| Compound | Symmetry | Case | Method | Remark | Result |
|---|---|---|---|---|---|
| monoclinic zirconium dioxide | No. 14 | N_O–H_i | HSE06 hybrid DFT | - | binding energy (> 0 is attractive) for EF = Ev + Eg/2 0.78 eV; binding energy (> 0 is attractive) for n-type limit, EF = Ec -0.16 eV; binding energy (> 0 is attractive) for neutral pair from neutral constituents 4.27 eV |
| diamond-cubic Ge | Fd-3m | Al on Ge's site next to Sb on Ge's site | r2SCAN meta-GGA | - | binding energy (> 0 is attractive) for (Al_Ge–Sb_Ge) (q = 0) formed from Al_Ge (q = -1) + Sb_Ge (q = +1) 0.41 eV |
| tetragonal rutile stannic oxide | - | F_O–Va_Sn | PBE0 | F_O–v_Sn can rearrange into a lower defect; v_Sn(-4) may not be converged; v_Sn can rearrange into a lower defect | binding energy (> 0 is attractive) for (F_O–Va_Sn) (q = -3) formed from F_O (q = +1) + Va_Sn (q = -4) 2.77 eV |
| HfZrO4 | Pc | Sc on Hf's site next to Si on Hf's site, an ordered alloy | HSE06 hybrid DFT | - | binding energy (> 0 is attractive) for (Sc_Hf–Si_Hf) (q = 0) formed from Sc_Hf (q = -1) + Si_Hf (q = +1) 0.31 eV; binding energy (> 0 is attractive) for (Sc_Hf–Si_Hf) (q = -1) formed from Sc_Hf (q = -1) + Si_Hf (q = 0) 0.10 eV |
| alpha-quartz SiO2 | P3221 | N on O's site next to interstitial Cu | r2SCAN meta-GGA | the host may rearrange around N_O–Cu_i(-2); the host may rearrange around Cu_i(-1) | binding energy (> 0 is attractive) for (N_O–Cu_i) (q = -2) formed from N_O (q = -1) + Cu_i (q = -1) 0.45 eV |
| aluminum arsenide | - | C_As–Te_As | HSE06 hybrid DFT | - | binding energy (> 0 is attractive) for (C_As–Te_As) (q = 0) formed from C_As (q = -1) + Te_As (q = +1) 0.42 eV |
| hafnia | No. 29 | Mg_Hf–Sr_Hf | HSE06 hybrid DFT | the host may rearrange around Mg_Hf–Sr_Hf(0); the host may rearrange around Mg_Hf(0) | binding energy (> 0 is attractive) for (Mg_Hf–Sr_Hf) (q = 0) formed from Mg_Hf (q = 0) + Sr_Hf (q = 0) 1.86 eV |
| zinc-blende SiGe | - | P_Si–O_i, ordered arrangement of the alloy atoms | r2SCAN meta-GGA | P_Si–O_i(+1) can rearrange into a lower defect; P_Si(+1) can rearrange into a lower defect | binding energy (> 0 is attractive) for (P_Si–O_i) (q = +1) formed from P_Si (q = +1) + O_i (q = 0) 0.16 eV |